Computed values

| crystal | symmetry | theory | atomic volume [Å3/atom] |
|---|---|---|---|
| lanthanum copper rhodium oxide La2CuRhO6 | P21/m, No. 11 | DFT-r2SCAN | 12 |